When Ru1 Zn3 Zr2 (space group R-3m, #166) is calculated with r2SCAN, the electrons per atom (filled shells, Zr 4d) is 3.3, the band centre from the Fermi level (filled shells, Zr 4d) is -1.85 eV, the electrons per atom (filled shells, Ru 4d) is 7.6, the band centre from the Fermi level (filled shells, Ru 4d) is -2.40 eV, the electrons per atom (filled shells, Zn 3d) is 9.9 and the band centre from the Fermi level (filled shells, Zn 3d) is -7.39 eV.
When Bi1 Ca1 Cl6 In1 (space group P-31c, #163) is calculated with r2SCAN+rVV10, the electrons per atom (filled shells, Cl 3p) is 5.5 and the band centre from the valence band top (filled shells, Cl 3p) is -2.74 eV.
When Sc6PdAs2S3 (space group C2/m) is calculated with r2SCAN, the electrons per atom (filled shells, Sc 3d) is 1.9, the band centre from the Fermi level (filled shells, Sc 3d) is -3.05 eV, the electrons per atom (filled shells, Pd 4d) is 9.3, the band centre from the Fermi level (filled shells, Pd 4d) is -3.56 eV, the electrons per atom (filled shells, As 4s) is 1.6 and the band centre from the Fermi level (filled shells, As 4s) is -11.50 eV.
When C11H14N2O4 (space group P21, #4) is calculated with r2SCAN+rVV10, the electrons per atom (filled shells, C 2p) is 2.8, the band centre from the valence band top (filled shells, C 2p) is -5.16 eV, the electrons per atom (filled shells, H 1s) is 0.7, the band centre from the valence band top (filled shells, H 1s) is -5.54 eV, the electrons per atom (filled shells, O 2p) is 4.4 and the band centre from the valence band top (filled shells, O 2p) is -3.94 eV.
We ran r2SCAN+rVV10 on Au1 Cu1 Se4 Tl2 (space group I-4, #82) and found that its electrons per atom (filled shells, Tl 6s) is 1.3, its band centre from the Fermi level (filled shells, Tl 6s) is -6.75 eV, its electrons per atom (filled shells, Tl 6p) is 1.4, its electrons per atom (filled shells, Cu 3d) is 9.7, its band centre from the Fermi level (filled shells, Cu 3d) is -2.36 eV and its electrons per atom (filled shells, Au 5d) is 9.7.
When At6 Fr2 Na1 Yb1 (space group Fm-3m, #225) is calculated with r2SCAN+rVV10, the electrons per atom (filled shells, Yb 5d) is 1.9, the band centre from the Fermi level (filled shells, Yb 5d) is -3.51 eV, the electrons per atom (filled shells, Yb 4f) is 13.3, the band centre from the Fermi level (filled shells, Yb 4f) is -1.05 eV, the electrons per atom (filled shells, At 6p) is 5.5 and the band centre from the Fermi level (filled shells, At 6p) is -1.24 eV.
We ran r2SCAN on Au3 La1 Sn1 (space group Cmcm, #63) and found that its electrons per atom (filled shells, Sn 5s) is 1.7, its band centre from the Fermi level (filled shells, Sn 5s) is -6.96 eV, its electrons per atom (filled shells, Sn 5p) is 2.7 and its band centre from the Fermi level (filled shells, Sn 5p) is -3.46 eV.
When Ba1 Mn3 O14 P4 (space group P21/c, #14) is calculated with r2SCAN+U, the electrons per atom (filled shells, O 2p) is 5.1 and the band centre from the valence band top (filled shells, O 2p) is -4.18 eV.
When O5 P1 V1 (space group C2/c, #15) is calculated with r2SCAN, the electrons per atom (filled shells, V 3d) is 2.8, the band centre from the valence band top (filled shells, V 3d) is -3.84 eV, the electrons per atom (filled shells, P 3p) is 1.0, the band centre from the valence band top (filled shells, P 3p) is -5.31 eV, the electrons per atom (filled shells, O 2p) is 4.9 and the band centre from the valence band top (filled shells, O 2p) is -2.89 eV.
We ran r2SCAN+U on Cr1 Cu1 F5 (space group C2/c, #15) and found that its electrons per atom (filled shells, Cu 3d) is 9.1, its band centre from the valence band top (filled shells, Cu 3d) is -3.61 eV, its electrons per atom (filled shells, Cr 3d) is 3.8, its band centre from the valence band top (filled shells, Cr 3d) is -2.15 eV, its electrons per atom (filled shells, F 2p) is 5.7 and its band centre from the valence band top (filled shells, F 2p) is -3.75 eV.
When Al9 Cu4 Y11 (space group Cmmm, #65) is calculated with r2SCAN, the electrons per atom (filled shells, Y 4d) is 2.2, the band centre from the Fermi level (filled shells, Y 4d) is -2.01 eV, the electrons per atom (filled shells, Cu 3d) is 9.6, the band centre from the Fermi level (filled shells, Cu 3d) is -3.59 eV, the electrons per atom (filled shells, Al 3p) is 2.3 and the band centre from the Fermi level (filled shells, Al 3p) is -2.12 eV.
When Am1 Cu1 O1 Te1 (space group P4/nmm, #129) is calculated with r2SCAN, the electrons per atom (filled shells, O 2p) is 4.7, the band centre from the Fermi level (filled shells, O 2p) is -4.25 eV, the electrons per atom (filled shells, Te 5s) is 1.7, the band centre from the Fermi level (filled shells, Te 5s) is -11.80 eV, the electrons per atom (filled shells, Te 5p) is 4.6 and the band centre from the Fermi level (filled shells, Te 5p) is -3.33 eV.
When Ir4 La2 Sb3 Zn1 (space group P-4m2, #115) is calculated with r2SCAN, the electrons per atom (filled shells, Zn 3d) is 10, the band centre from the Fermi level (filled shells, Zn 3d) is -7.36 eV, the electrons per atom (filled shells, Sb 5s) is 1.5, the band centre from the Fermi level (filled shells, Sb 5s) is -10.71 eV, the electrons per atom (filled shells, Sb 5p) is 3.3 and the band centre from the Fermi level (filled shells, Sb 5p) is -4.47 eV.
We ran r2SCAN on In1 Nb2 Zn1 (space group P4/mmm, #123) and found that its electrons per atom (filled shells, Nb 4d) is 4.4, its band centre from the Fermi level (filled shells, Nb 4d) is -2.02 eV, its electrons per atom (filled shells, Zn 3d) is 9.9, its band centre from the Fermi level (filled shells, Zn 3d) is -7.45 eV, its electrons per atom (filled shells, In 5s) is 1.1 and its band centre from the Fermi level (filled shells, In 5s) is -6.76 eV.
When Cr1 Ga1 N1 V1 (space group P-3m1, #164) is calculated with r2SCAN, the electrons per atom (filled shells, Ga 4p) is 2.3, the band centre from the Fermi level (filled shells, Ga 4p) is -3.75 eV, the electrons per atom (filled shells, N 2p) is 4.1 and the band centre from the Fermi level (filled shells, N 2p) is -6.12 eV.
We ran r2SCAN+rVV10 on Br8 Mg1 Sn3 (space group C222, #21) and found that its electrons per atom (filled shells, Sn 5s) is 2.0, its band centre from the valence band top (filled shells, Sn 5s) is -5.78 eV, its electrons per atom (filled shells, Sn 5p) is 1.5, its electrons per atom (filled shells, Br 4p) is 5.4 and its band centre from the valence band top (filled shells, Br 4p) is -3.19 eV.